First-principles data

Ga5IrY [P4/mmm, tetragonal] was studied in r²SCAN (remark: metallic, and in good metals electrons carry most of the heat), where its electronic thermal conductivity κe at 300 K estimated using the Wiedemann-Franz law equals 38 W/m·K, its K/μ equals 1.92, its speed of sound (longitudinal) equals 4.55 km s⁻¹, its shear-wave speed cs equals 2.52 km s⁻¹, its Debye sound velocity vD equals 2.81 km s⁻¹, its Debye characteristic temperature equals 318 K and its κ_min equals 0.77 W/m·K.